{"formula": "Ag4 Mg3 Zn1", "sg": "#139", "xc": "r2SCAN meta-GGA", "energy above the hull (EAH) [meV/atom]": 6, "cohesive energy per atom [eV atom⁻¹]": 2.43, "DOS(E_F) [per eV per atom]": 0.28, "unrenormalized Sommerfeld coefficient γ_0 [mJ/(mol K²)]": 5.28, "ρ [g/cm3]": 6.84}
{"formula": "Ag1 Sc6 Zr2", "sg": "#189", "xc": "r2SCAN meta-GGA", "energy above the hull (EAH) [meV/atom]": 26, "cohesive energy per atom [eV atom⁻¹]": 4.31, "DOS(E_F) [per eV per atom]": 0.88, "unrenormalized Sommerfeld coefficient γ_0 [mJ/(mol K²)]": 18.63, "ρ [g/cm3]": 4.44}